Calculations on ThTiO4 (I41/amd) with r2SCAN meta-GGA yield a net magnetic moment of 0.00 μB/formula unit.

Calculations on monoclinic Co4 Rh4 Ru1 (#8) with r2SCAN meta-GGA (remark: another spin order may be lower) yield a magnetic moment of 9.85 μB per formula unit.

With r2SCAN meta-GGA, we obtain for tetragonal Ru1 Si4 V11 (#121) a magnetic moment per formula unit of 0.00 μB.

Calculations on monoclinic Al1 Fe4 Li1 O8 (#12) with r2SCAN meta-GGA yield a net moment of 0.00 μB/formula unit.

With HSE06 hybrid DFT, we obtain for monoclinic platinum diphosphide (#15) a total magnetic moment per formula unit of 0.00 μ_B.

Calculations on trigonal Nb1 Re1 Te4 (#156) with rev-vdW-DF2 (remark: another spin order may be lower) yield a magnetic moment of 0.85 μB/formula unit.

Calculations on In2Mo6Se7 (R3) with r2SCAN meta-GGA yield a total magnetic moment of 0.00 μB per formula unit.

Calculations on TlBe2CrF8 (R-3) with r²SCAN+U yield a total magnetic moment of 3.0 μB per formula unit.

Calculations on cubic Gd3 In5 O12 (#230) with HSE06 hybrid DFT yield a net magnetic moment of 21.0 μB per formula unit.

Calculations on SrAg2Sn2 (I4/mmm) with r2SCAN meta-GGA yield a net magnetic moment of 0.00 μB per formula unit.

Calculations on TiV5Cr6 (Immm) with r2SCAN meta-GGA yield a magnetic moment per formula unit of 5.39 μB.

With r²SCAN+rVV10, we obtain for monoclinic B36 N36 Ni1 (#12) a total spin moment of 0.00 μB/formula unit.

With r²SCAN+rVV10, we obtain for SrPb2Se3 (P-3m1) a magnetic moment of 0.00 μB/formula unit.

Calculations on tetragonal N5 Sc4 Zr1 (#139) with r2SCAN meta-GGA yield a total spin moment of 0.00 μB/formula unit.

Calculations on trigonal Cl6 Ru1 Tc1 (#162) with r²SCAN+rVV10 yield a magnetic moment of 0.00 μB/formula unit.

With optB86b-vdW, we obtain for trigonal manganese bromide (#164) (remark: in its own antiferromagnetic order) a net magnetic moment of 0.00 μB/formula unit.